{"compound": "Ba₂PdPtS₁₂", "space_group": "No. 2", "method": "DFT-PBEsol", "cell volume V (16 atoms) [Å³]": 455.8}
{"compound": "silver bismuth sulfide (AgBiS₂)", "space_group": "No. 156", "method": "rev-vdW-DF2", "cell volume V [Å³]": 111.3, "number of formula units Z": 1}
{"compound": "BaAlO₂(O₂)", "space_group": "No. 20", "method": "DFT-r2SCAN", "cell volume V [Å³]": 343.0, "number of formula units Z": 4}
{"compound": "manganese tungstate (MnWO₄)", "space_group": "No. 13", "method": "r2SCAN+U", "cell volume V [Å³]": 139.2, "number of atoms in the cell": 12}
{"compound": "Ti₄WIr₃", "space_group": "No. 139", "method": "DFT-r2SCAN", "cell volume V [Å³]": 239.8, "number of formula units Z": 2, "volume per atom [Å³]": 14.99}
{"compound": "Cu₂Ga₂TeS₃", "space_group": "No. 5", "method": "DFT-r2SCAN", "cell volume V (16 atoms) [Å³]": 329.1}
{"compound": "galena (lead sulfide)", "space_group": "No. 225", "method": "revPBE", "cell volume V [Å³]": 221.8, "number of atoms in the cell": 8}
{"compound": "Fe₁₂VO₄(PO₄)₇", "space_group": "No. 1", "method": "r2SCAN+U", "cell volume V [Å³]": 612.0, "number of atoms in the cell": 52, "volume per atom [Å³]": 11.77}
{"compound": "ZrIrAs", "space_group": "No. 131", "method": "DFT-r2SCAN", "cell volume V [Å³]": 117.7, "number of atoms in the cell": 6}
{"compound": "low-temperature 2H-barium manganite", "method": "r2SCAN+U", "cell volume V [Å³]": 413.7, "number of atoms in the cell": 30, "volume per atom [Å³]": 13.79}
{"compound": "USb₂O₆", "space_group": "No. 12", "method": "r2SCAN+rVV10", "cell volume V [Å³]": 264.1, "number of atoms in the cell": 18}
{"compound": "CsKLu₂P₂O", "space_group": "No. 107", "method": "MACE-MPA-0 (machine-learned potential)", "cell volume V (Z = 2) [Å³]": 371.7}
{"compound": "GaInZr₂N₄", "space_group": "No. 65", "method": "DFT-PBEsol", "cell volume V (16 atoms) [Å³]": 189.0}
{"compound": "CoPdNi₄", "space_group": "No. 65", "method": "PET-OMat-S (machine-learned potential)", "cell volume V (12 atoms) [Å³]": 139.2}
{"compound": "SrRhGeSi2", "space_group": "I4mm", "method": "DFT-HSE06", "cell volume V [Å³]": 185.5, "number of atoms in the cell": 10}
{"compound": "MnP-type WP", "space_group": "Pnma", "method": "MACE-MPA-0 (machine-learned potential)", "cell volume V [Å³]": 116.8, "number of formula units Z": 4}
{"compound": "Cd2PCl2", "space_group": "P21/c", "method": "r2SCAN+rVV10", "cell volume V (Z = 4) [Å³]": 476.4, "volume per atom [Å³]": 23.82}
{"compound": "Y3Ag2Al", "space_group": "P4/mmm", "method": "PET-OMAD-S (machine-learned potential)", "cell volume V (6 atoms) [Å³]": 137.6}
{"compound": "strontium indium sulfide (SrIn₂S₄)", "space_group": "No. 74", "method": "DFT-r2SCAN", "cell volume V (28 atoms) [Å³]": 718.8, "volume per atom [Å³]": 25.67}
{"compound": "CSiGe2", "space_group": "R3m", "method": "SevenNet-0 (machine-learned potential)", "cell volume V (hexagonal axes) [Å³]": 195.0, "number of formula units Z": 3}
{"compound": "Hg4Te3Se", "space_group": "Pmn21", "method": "r2SCAN+rVV10", "cell volume V [Å³]": 532.2, "number of formula units Z": 2}
{"compound": "t-selenium", "method": "PET-OMAD-S+D3(BJ) (machine-learned potential)", "cell volume V [Å³]": 67.20, "number of atoms in the cell": 3}
{"compound": "Ta₄Pt", "space_group": "No. 166", "method": "DFT-HSE06", "cell volume V (hexagonal axes, Z = 3) [Å³]": 259.5}
{"compound": "MnCu₃Ge₂", "space_group": "No. 99", "method": "r2SCAN+rVV10", "cell volume V (6 atoms) [Å³]": 82.92}